DFT results

Calculations on SrCu4Sb2 (P42/mnm, #136) with DFT (r2SCAN) yield a Vzz(Sr) of -2.97 ×10²¹ V/m², a quadrupole asymmetry parameter for strontium of 0.42, a Sr NQCC (absolute value) of 21.9 MHz, a highest zero-field quadrupole resonance frequency of the Sr nuclei of 3.59 MHz, a Vzz(Cu) of -0.67 ×10²¹ V/m² and a quadrupole asymmetry parameter for copper of 0.48.
Calculations on AmICl (Pnma, #62) with r²SCAN+rVV10 yield an Am magnetic moment of 6.61 Bohr magnetons.
Calculations on HfCoP (Pnma, #62) with r²SCAN with spin–orbit coupling (remark: The undoped crystal's own electrons and holes change the coefficient by 10 μV/K or more up to 10²¹ per cm³ at 300 K, up to 10²¹ at 600 K and up to 10²¹ at 900 K, and the second set's often at heavier doping and lower temperature too. Those values, of which some even have their sign reversed, hang on the overlap, and on giving electrons and holes the same relaxation time. r2SCAN can close a real gap. HSE06 gives these bands no gap) yield an undoped electrical conductivity over relaxation time at 300 K of 16 ×10¹⁸ per Ω m s, an undoped electrical conductivity over relaxation time at 600 K of 23 ×10¹⁸ per Ω m s and an undoped electrical conductivity over relaxation time at 900 K of 30 ×10¹⁸ per Ω m s.
With r²SCAN+U, we obtain for Cs3MnO4 (Imm2, #44) a Weiss temperature of 0.27 K.
With DFT (r2SCAN), we obtain for HfTi4Zn (P4/mmm, #123) a 11 component of the elastic stiffness tensor in Voigt notation of 188 GPa, a 12 component of the elastic stiffness tensor in Voigt notation of 50.4 GPa, a 13 component of the elastic stiffness tensor in Voigt notation of 102 GPa, a 33 component of the elastic stiffness tensor in Voigt notation of 140 GPa, a 44 component of the elastic stiffness tensor in Voigt notation of 82.4 GPa and a 66 component of the elastic stiffness tensor in Voigt notation of 26.5 GPa.
Calculations on Sc2RuGa (P4/mmm, #123) with DFT (r2SCAN) yield an unscreened Drude plasma energy of 4.71 eV, a smallest principal Drude plasma energy ħω_p of 4.27 eV, a position of the lowest plasmon resonance of 14.45 eV, an opaque-surface solar absorptance α_sol of 45 %, a visible light transmittance of a 10 nm film of 26 % and a hyperbolic bandwidth of 0.00 eV.
With DFT (PBEsol), we obtain for TaMoCN (P3m1, #156) (P3m1 configuration, 12% heteroatomic pairs) an average DOS within approximately ±0.4 eV of the Fermi level of 0.320 states/eV per atom.
With GFN1-xTB (tight binding), we obtain for Cu7Ge (Fm-3m) (remark: without LO-TO splitting) a highest Γ-point phonon frequency of 147 cm-1.